DFT results

When In2Pd3Sb2 [#14] is calculated with DFT-r2SCAN, the electric field gradient Vzz at In is 14.0 ×10²¹ V/m², the ηQ(In) is 0.25, the absolute value of eQV_zz/h at the indium nucleus is 261 MHz, the highest In NQR frequency is 43.3 MHz, the electric field gradient Vzz at Sb is 20.7 ×10²¹ V/m² and the ηQ(Sb) is 0.12. When Al4IrRh [#12] is calculated with DFT-r2SCAN, the electric field gradient Vzz at Rh is -5.57 ×10²¹ V/m². We ran DFT-r2SCAN on CuAs [#194] and found that its electric field gradient Vzz at Cu is -1.31 ×10²¹ V/m², its ηQ(Cu) is 0.00, its absolute value of eQV_zz/h at the copper nucleus is 6.97 MHz, its highest Cu NQR frequency is 3.49 MHz, its electric field gradient Vzz at As is 6.03 ×10²¹ V/m² and its ηQ(As) is 0.00. We ran DFT-r2SCAN on La5PdAu2 [Pbam] and found that its electric field gradient Vzz at Pd is -8.03 ×10²¹ V/m², its ηQ(Pd) is 0.23, its absolute value of eQV_zz/h at the palladium nucleus is 128 MHz and its highest Pd NQR frequency is 38.1 MHz. When Bi4KS6 [#63] is calculated with r²SCAN+rVV10, the electric field gradient Vzz at K is 1.33 ×10²¹ V/m², the ηQ(K) is 0.49, the absolute value of eQV_zz/h at the potassium nucleus is 1.94 MHz and the highest K NQR frequency is 1.01 MHz. When Ni9Y2Sr [#166] is calculated with DFT-r2SCAN, the electric field gradient Vzz at Sr is 6.90 ×10²¹ V/m², the ηQ(Sr) is 0.00, the absolute value of eQV_zz/h at the strontium nucleus is 50.9 MHz, the highest Sr NQR frequency is 8.48 MHz, the electric field gradient Vzz at Y is 1.86 ×10²¹ V/m² and the ηQ(Y) is 0.00. We ran DFT-r2SCAN on HfZr2Ir [I-42m] and found that its electric field gradient Vzz at Hf is 8.71 ×10²¹ V/m², its absolute value of eQV_zz/h at the hafnium nucleus is 710 MHz and its highest Hf NQR frequency is 151 MHz. When Ga2Hf4CN [#164] is calculated with DFT-r2SCAN, the electric field gradient Vzz at Ga is -15.8 ×10²¹ V/m², the ηQ(Ga) is 0.00, the absolute value of eQV_zz/h at the gallium nucleus is 65.3 MHz, the highest Ga NQR frequency is 32.7 MHz, the electric field gradient Vzz at C is 0.35 ×10²¹ V/m² and the ηQ(C) is 0.00. We ran r²SCAN+rVV10 on Mg2Fr2Po3 [#12] and found that its electric field gradient Vzz at Fr is 14.2 ×10²¹ V/m², its ηQ(Fr) is 0.84, its electric field gradient Vzz at Mg is -0.32 ×10²¹ V/m², its ηQ(Mg) is 0.74, its absolute value of eQV_zz/h at the magnesium nucleus is 1.54 MHz and its highest Mg NQR frequency is 0.424 MHz. We ran DFT-r2SCAN on Ba4Sb2O9 [P63/m] and found that its electric field gradient Vzz at Sb is 8.41 ×10²¹ V/m², its ηQ(Sb) is 0.00, its absolute value of eQV_zz/h at the antimony nucleus is 110 MHz and its highest Sb NQR frequency is 33.1 MHz. We ran r²SCAN+rVV10 on wurtz-kesterite SnCdAg2S4 and found that its electric field gradient Vzz at Cd is 1.97 ×10²¹ V/m², its ηQ(Cd) is 0.98, its electric field gradient Vzz at Sn is -0.74 ×10²¹ V/m² and its ηQ(Sn) is 0.63. When PuLiF4 [#88] is calculated with r²SCAN+U, the electric field gradient Vzz at Li is 0.067 ×10²¹ V/m², the ηQ(Li) is 0.48, the absolute value of eQV_zz/h at the lithium nucleus is 0.065 MHz, the highest Li NQR frequency is 0.034 MHz, the electric field gradient Vzz at F is -3.20 ×10²¹ V/m² and the ηQ(F) is 0.24.